First-principles data

Q: What does DFT-r2SCAN give for Rb2InAsBr6 [R-3]?
A: The volume of the conventional unit cell (hexagonal axes) is 1066 Å³ and the number of atoms in the cell is 30.

Task: estimate the DFT-r2SCAN result for lanthanum tin germanide (La₄Sn₉Ge) [Amm2].
Answer: unit cell volume 785.1 Å³, number of formula units Z 2 and volume per atom 28.04 Å³

Task: estimate the EAM (force field) result for B11 ZrAg [P4/nmm] (remark: doubtful: it relaxed to a cell whose proportions differ from the given one's by over 8%).
Answer: unit-cell volume (Z = 2) 81.42 Å³

Task: estimate the r2SCAN+U result for thallium manganese zirconium fluoride (TlMnZrF₇) [Cmcm].
Answer: unit cell volume (40 atoms) 607.6 Å³

Task: estimate the vdW-DF result for alpha-N [Pa3̄].
Answer: cell volume V 163.6 Å³, number of atoms in the cell 8 and volume per atom 20.45 Å³

Q: What does rev-vdW-DF2 give for chalcopyrite LiGaTe₂ [I4̄2d]?
A: The unit-cell volume is 480.6 Å³ and the number of formula units Z is 4.

Task: estimate the PET-OMAD-S (machine-learned potential) result for zinc vanadium nitride (ZnVN₂) [R3̄m].
Answer: cell volume V (hexagonal axes) 109.1 Å³ and number of formula units Z 3

Task: estimate the DFT-r2SCAN result for calcium scandium indium nitride (CaSc₄InN₃) [Cmcm].
Answer: unit cell volume 596.5 Å³ and number of formula units Z 4

Q: What does DFT-r2SCAN give for Pb₅S₃Te₂ [C2/m]?
A: The unit-cell volume is 595.4 Å³, the number of formula units Z is 2 and the volume per atom is 29.77 Å³.

Task: estimate the SevenNet-l3i5 (machine-learned potential) result for titanium cobalt arsenide (TiCo₂As₂) [P3̄m1].
Answer: cell volume (Z = 1) 73.83 Å³

Task: estimate the DFT-PBE result for lead hafnium ruthenium oxide (Pb₂HfRuO₆) [P4/mmm].
Answer: volume of the conventional unit cell 135.1 Å³, number of atoms in the cell 10 and volume per atom 13.51 Å³

Task: estimate the SevenNet-l3i5 (machine-learned potential) result for K₆F₄BrCl [C2/m].
Answer: volume of the conventional unit cell 621.2 Å³ and number of atoms in the cell 24

Task: estimate the WC result for 3R-AgGaO₂.
Answer: volume of the unit cell (hexagonal axes) 145.4 Å³ and number of formula units Z 3

Q: What does DFT-PBEsol give for Fe3Zn [P63/mmc]?
A: The unit cell volume (Z = 2) is 89.52 Å³.

Q: What does PET-OMat-S (machine-learned potential) give for CSi₂ [Imm2]?
A: The unit cell volume (12 atoms) is 157.1 Å³.

Q: What does DFT-r2SCAN give for Li₂ZrTeO₆ [R3]?
A: The cell volume V (hexagonal axes) is 321.3 Å³ and the number of atoms in the cell is 30.

Task: estimate the PET-OMAD-S (machine-learned potential) result for WSeO₆ [P4mm].
Answer: cell volume V (8 atoms) 104.1 Å³

Task: estimate the PET-OMat-S (machine-learned potential) result for L12 Ni₃Au.
Answer: unit cell volume 50.22 Å³ and number of formula units Z 1

Q: What does DFT-PBEsol give for intermetallic Ir₂PtNi [I4̄m2]?
A: The conventional cell volume is 107.4 Å³ and the number of atoms in the cell is 8.

Task: estimate the r2SCAN0 result for strontium boride (SrB₆) [Pm3̄m].
Answer: volume of the unit cell 72.94 Å³ and number of formula units Z 1

Task: estimate the DFT (LDA) result for magnesium cadmium sulfide (MgCdS₂) [P3m1].
Answer: cell volume 91.46 Å³ and number of formula units Z 1

Q: What does HSE06+D3(BJ) give for Sb₂STe₂ [P2/m]?
A: The unit-cell volume (Z = 2) is 279.8 Å³.

Q: What does DFT-r2SCAN give for Nb2TaMo3W3 [Cm]?
A: The unit cell volume (Z = 2) is 295.1 Å³.

Q: What does BEEF-vdW give for MgAu₂SiSe₄ [I4̄2m]?
A: The volume of the conventional unit cell is 418.2 Å³ and the number of formula units Z is 2.